| Formula | Symmetry | Functional | Result |
|---|---|---|---|
| InPb$_{3}$Zr$_{5}$ | P6$_{3}$/mcm | r2SCAN meta-GGA | percent change of axes for 1 percent of volume (a) 0.33; percent change of axes for 1 percent of volume (c) 0.34 |
| orthorhombic LaScO3 | Pnma | r2SCAN meta-GGA | percent change of axes for 1 percent of volume (a) 0.37; percent change of axes for 1 percent of volume (b) 0.37; percent change of axes for 1 percent of volume (c) 0.26 |
| B19 PdTi | - | r2SCAN meta-GGA | percent change of axes for 1 percent of volume (a) 0.30; percent change of axes for 1 percent of volume (b) 0.36; percent change of axes for 1 percent of volume (c) 0.34 |
| AlMoO$_{3}$ | P2$_{1}$/m | r2SCAN+U | percent change of axes for 1 percent of volume (a) 0.35; percent change of axes for 1 percent of volume (b) 0.14; percent change of axes for 1 percent of volume (c) 0.61 |
| GeO$_{6}$SnV | P4$_{2}$nm | r2SCAN+U | percent change of axes for 1 percent of volume (a) 0.39; percent change of axes for 1 percent of volume (c) 0.21 |
| AsCa | P$\bar{6}$2m | r2SCAN+rVV10 | percent change of axes for 1 percent of volume (a) 0.33; percent change of axes for 1 percent of volume (c) 0.35 |
| CuO$_{2}$Pd | Pmna | r2SCAN meta-GGA | percent change of axes for 1 percent of volume (a) 0.08; percent change of axes for 1 percent of volume (b) 0.48; percent change of axes for 1 percent of volume (c) 0.44 |
| AlB2-type B$_{2}$V | P6/mmm | r2SCAN meta-GGA | percent change of axes for 1 percent of volume (a) 0.29; percent change of axes for 1 percent of volume (c) 0.43 |
| B$_{2}$Ca$_{3}$Ni$_{7}$ | R$\bar{3}$m | r2SCAN meta-GGA | percent change of axes for 1 percent of volume (a) 0.34; percent change of axes for 1 percent of volume (c) 0.31 |
| Ga$_{3}$O$_{14}$SbSi$_{2}$Sr$_{3}$ | P321 | r2SCAN meta-GGA | percent change of axes for 1 percent of volume (a) 0.39; percent change of axes for 1 percent of volume (c) 0.23 |
| AgIn2AsS2 | I-4m2 | r2SCAN+rVV10 | percent change of axes for 1 percent of volume (a) 0.30; percent change of axes for 1 percent of volume (c) 0.40 |
| Cu$_{2}$HgO$_{4}$ | I4$_{1}$/amd | r2SCAN meta-GGA | percent change of axes for 1 percent of volume (a) 0.14; percent change of axes for 1 percent of volume (c) 0.72 |
| BaTe$_{2}$ | I4/mcm | r2SCAN+rVV10 | percent change of axes for 1 percent of volume (a) 0.29; percent change of axes for 1 percent of volume (c) 0.42 |
| CoF$_{6}$SrZn | P$\bar{3}$1c | r2SCAN+U | percent change of axes for 1 percent of volume (a) 0.22; percent change of axes for 1 percent of volume (c) 0.55 |
| 1T-Se$_{2}$Zr | P$\bar{3}$m1 | r2SCAN+rVV10 | percent change of axes for 1 percent of volume (a) 0.15; percent change of axes for 1 percent of volume (c) 0.69 |
| ordered W$_{0.25}$Mo$_{0.75}$Se$_{2}$ | P$\bar{6}$m2 | r2SCAN+rVV10 | percent change of axes for 1 percent of volume (a) 0.12; percent change of axes for 1 percent of volume (c) 0.76 |
| F$_{8}$In$_{2}$Mn$_{3}$ | C2/m | r2SCAN+U+rVV10 | percent change of axes for 1 percent of volume (a) 0.81; percent change of axes for 1 percent of volume (b) 0.10; percent change of axes for 1 percent of volume (c) 0.07 |
| arsenopyrite-type RuSSb | - | r2SCAN meta-GGA | percent change of axes for 1 percent of volume (a) 0.34; percent change of axes for 1 percent of volume (b) 0.31; percent change of axes for 1 percent of volume (c) 0.34 |